r2SCAN+U gives KNiVO₄·H₂O in Pmn2₁ a magnetic moment of 0.00 μB/formula unit. GGA-PBE gives Sc₂HfCo₂ in I4/mmm a magnetic moment of 0.00 μB/formula unit.